Calculations on the Al-Mo-Ru compound Al3MoRu2 (P4/mmm) with GGA-PBEsol yield a lowest Γ-point phonon frequency excluding acoustic modes (imaginary reported as negative) of 129.2 cm⁻¹.

With r²SCAN, we obtain for the (1 1 1) surface plane of vanadium boride V5B6 (Cmmm) a vacuum work function of 4.64 eV.

Calculations on the aluminum telluride Al2Te3 (Cc) with r²SCAN+rVV10 and r²SCAN yield a maximum longitudinal piezoelectric coefficient e33* of 0.18 C m⁻², a piezoelectric coefficient d33 maximized over crystal orientation of 3.3 pC/N, a maximum shear piezoelectric response d_shear of 5.0 pC/N, a hydrostatic piezoelectric strain coefficient (magnitude) of 1.4 pC/N, a max. longitudinal piezo voltage constant g of 40.0 mV m/N and a maximum k_t² of 0.6 %.

With r²SCAN+rVV10, we obtain for Tl5NbS4Cl2 (Amm2) a formation energy of -0.87 eV/atom.

With r²SCAN+rVV10, we obtain for C13H16N2O9 (P21) an electron effective mass along b of 47 m0.

With GGA-PBE, we obtain for the niobium iron antimonide NbFeSb (F-43m) an incompressibility of 167 GPa.

With r²SCAN, we obtain for the tungsten germanide WGe2 (I4/mmm) (T = 600 K) (remark: metallic, and in good metals electrons carry most of the heat; by r2SCAN, their part is 27 W/(m K) at 300 K; the lattice part leaves out scattering by electrons, so may be too high) a lattice contribution to the thermal conductivity parallel to a of 7.6 W/(m K), a b-axis lattice thermal conductivity of 7.6 W/(m K) and a lattice thermal conductivity along the c axis of 8.9 W/(m K).

With r²SCAN, we obtain for LaScGe (I4/mmm) a plasma energy of 2.07 eV, a √⟨v_F²⟩ of 2.91 ×10⁵ m/s, an interconnect figure of merit ρλ of 35.0 ×10⁻¹⁶ Ω m², a lowest plasma frequency ωp of 1.38 eV, a largest principal value of ωp of 2.34 eV and a product of bulk resistivity and mean free path (ρ0λ) along the optimal axis of 27.5 ×10⁻¹⁶ Ω m².

Calculations on the La-Mg-Ag-Sn compound La2MgAg4Sn3 (P-4m2) with r²SCAN yield a per-atom electron population of the occupied Sn(5s) states of 1.5, an occupied Sn 5s band center relative to the Fermi level of -7.60 eV, a per-atom electron population of the occupied Sn(5p) states of 3.3 and an occupied Sn 5p band center relative to the Fermi level of -2.39 eV.

With r²SCAN, we obtain for the gadolinium tantalum silicide GdTaSi (P4/nmm) a total magnetic moment per atom of 2.57 μ_B/atom.

Calculations on the point defect Li_Cd in Cu2CdSnSe3S (Cm) (optimal growth conditions for forming the defect) with r²SCAN with HSE06 band edges yield a formation energy ΔEf with the Fermi level at the center of the bandgap of 0.31 eV.

Calculations on CdGa2TeO6 (C2/c) with r²SCAN yield a mean Bader charge on cadmium atoms of 1.36 e, a mean Bader charge on gallium atoms of 1.95 e, a mean Bader charge on tellurium atoms of 2.43 e and a mean Bader charge on oxygen atoms of -1.28 e.

With r²SCAN+rVV10, we obtain for In2CrZr2Se6 (C2/m) an EFG tensor eigenvalue Vzz for In of -3.28 ×10²¹ V/m², an EFG asymmetry (In) of 0.32, an In quadrupolar coupling magnitude of 61.2 MHz, a highest zero-field quadrupole resonance frequency of the In nuclei of 10.1 MHz, an EFG tensor eigenvalue Vzz for Cr of 5.12 ×10²¹ V/m² and an EFG asymmetry (Cr) of 0.30.

Calculations on the Fe-Al compound Fe4Al3 (I4/mmm) with GGA-PBEsol yield a total magnetic moment per atom of 1.07 μ_B/atom.

Calculations on the Nb-Cr-Mn compound Nb2CrMn (Fm-3m) with LDA yield an average volume per atom of 13.8 Å³ per atom.

Calculations on 1T-Nb2CS2 (pressurized to 1.5 GPa) with BEEF-vdW yield an electronic DOS in a window of about ±0.2 eV centered on the Fermi energy of 0.303 states/eV per atom.

Calculations on the (001) surface of Rb2Se5 (P212121) (ending in Rb over Se) with r²SCAN+rVV10 yield a specific surface energy of 0.30 J m⁻².

Calculations on the Ta-Ru-Ga compound TaRu4Ga3 (I4/mmm) with r²SCAN yield a ρ × λ (worst axis) of 13.1 ×10⁻¹⁶ Ω m².

Calculations on melt-quenched amorphous Hf0.86La0.14O1.761N0.112 with r²SCAN (remark: a learned potential made the glass) yield a DC dielectric constant of 21.054.

With r²SCAN+U, we obtain for RbCr(SO4)2 (P-3) an average volume per atom of 13.9 Å³ per atom.

With r²SCAN+rVV10, we obtain for Pt(NH3)2(OH)Cl·H2O (P21/c) a distance to the convex hull of 62 meV/atom, an atomization energy per atom of 3.60 eV/atom, a ρ of 3.48 g/cm^3 and a formation energy E_f calculated with spin–orbit coupling (SOC) of -0.679 eV/atom.

Calculations on Ag2CdBr2I2 (P1) with GGA-PBEsol (remark: without LO-TO splitting) yield a highest Γ-point phonon frequency of 170 cm⁻¹.

Calculations on a random alloy of YMgZn0.762Al0.238 (P-62m) with r²SCAN yield a ΔH_mix of 7.0 meV/atom, an interaction parameter Ω of 0.116 eV per shared site, a ρ of 4.09 g/cm^3 and an excess volume relative to Vegard's law of 0.0 %.

Calculations on Fm-3m Ir(110) on I4/mmm Sr3Ti2O7(001), fit 2 with r²SCAN+rVV10 (remark: this method failed a lab check: work of separation) yield a work of separation W_sep of 1.90 J m⁻².